Simulation summary

crystal; symmetry; case; functional; result
Nb₄W₃Cr; P4/mmm, tetragonal; -; r2SCAN; "niobium 4d density of states at the Fermi energy per eV per niobium atom 0.49; tungsten 5d density of states at the Fermi energy per eV per tungsten atom 0.58; chromium 3d density of states at the Fermi energy per eV per chromium atom 1.14"
ScHBrCl; P6̄m2, hexagonal; -; r²SCAN+rVV10; "hull distance 5 meV/atom; E_coh 4.05 eV per atom; crystallographic density D_x 3.72 g/cm3"
Cu₂NiBr₈; P1̄, triclinic; -; r²SCAN+U+rVV10; "hull distance 74 meV/atom; crystallographic density D_x 4.69 g/cm3"
MgPt₅Ge; P4/mmm, tetragonal; (1 0 0) surface plane, outermost layer Pt₃Ge, subsurface MgPt₂; r2SCAN; work function φ 5.25 eV